DFT results

Q: What does r2SCAN give for Ag₂HgSiS₃Se in Cm, #8?
A: The conventional cell volume (Z = 2) is 369.9 Å³.

Task: estimate the PBEsol result for Al₃GaN₂As₂ in Fmm2, #42.
Answer: conventional cell volume 506.6 Å³ and number of formula units Z 4

Q: What does PBEsol give for In₃GaSb₄ in Amm2, #38?
A: The unit-cell volume is 530.0 Å³ and the number of atoms in the cell is 16.

Q: What does r2SCAN+rVV10 give for Bi₂ZrO₅ in Fdd2, #43?
A: The volume of the unit cell is 4024 Å³ and the number of formula units Z is 32.

Q: What does PET-OMat-S (machine-learned potential) give for WIrO4 in P21/c?
A: The unit cell volume is 138.7 Å³, the number of atoms in the cell is 12 and the volume per atom is 11.56 Å³.

Task: estimate the PBEsol result for K₂BaCd₂Te₄ in C2/m, #12.
Answer: conventional cell volume (18 atoms) 677.5 Å³

Task: estimate the r2SCANh result for MgCd₂S₃ in Cmc2₁, #36.
Answer: unit cell volume 584.2 Å³, number of formula units Z 4 and volume per atom 24.34 Å³

Q: What does r2SCAN give for ZrNbMoN₅ in P2₁, #4?
A: The volume of the conventional unit cell (Z = 4) is 429.4 Å³.

Q: What does SCAN+rVV10 give for MgSc₂SnO₆ in R3, #146?
A: The unit cell volume (hexagonal axes) is 342.7 Å³, the number of atoms in the cell is 30 and the volume per atom is 11.42 Å³.

Task: estimate the r2SCAN result for Be in P63/mmc.
Answer: unit cell volume (2 atoms) 15.84 Å³ and volume per atom 7.920 Å³

Task: estimate the SevenNet-0 (machine-learned potential) result for RuNbO4 in Cmmm.
Answer: cell volume 139.1 Å³ and number of atoms in the cell 12

Task: estimate the PET-OMat-S (machine-learned potential) result for HfMo₂TiO₈ in Pmmm, #47.
Answer: cell volume (12 atoms) 142.7 Å³